DFT results

- Rb4P2Se6·4H2O (Pnnm, No. 58): DFT-r2SCAN conventional cell volume 930.7 Å³, number of atoms in the cell 48
- Fe7Rh6 (R-3, No. 148): DFT-r2SCAN conventional cell volume (hexagonal axes, Z = 3) 517.1 Å³, volume per atom 13.26 Å³
- Co2Cr2O7 (C2/m, No. 12): r2SCAN+U conventional cell volume (Z = 2) 247.1 Å³, volume per atom 11.23 Å³
- Se2TaTl (P-6m2, No. 187): r2SCAN+rVV10 conventional cell volume 98.00 Å³, number of formula units Z 1
- Zr2Fe (I4/mcm): DFT-r2SCAN conventional cell volume 228.1 Å³, number of formula units Z 4
- La2TiMnS6 (Fm-3m): DFT-PBEsol conventional cell volume 774.8 Å³, number of atoms in the cell 40, volume per atom 19.37 Å³
- C2MoTa2 (I4/mmm, No. 139): DFT-r2SCAN conventional cell volume (30 atoms) 363.0 Å³
- HfPt3Zn3Zr2 (Amm2, No. 38): DFT-HSE06 conventional cell volume (18 atoms) 312.3 Å³
- Cd14GeSe16 (Cm): r2SCAN+rVV10 conventional cell volume (Z = 2) 1741 Å³, volume per atom 28.08 Å³
- AsCa2GaGe (P21/m, No. 11): r2SCAN+rVV10 conventional cell volume (10 atoms) 255.3 Å³
- Ag3NiCu2Sn2 (Amm2): DFT-HSE06 conventional cell volume 263.7 Å³, number of atoms in the cell 16, volume per atom 16.48 Å³
- Ba2SrCaAu (P4/mmm): vdW-DF-cx conventional cell volume 227.1 Å³, number of formula units Z 1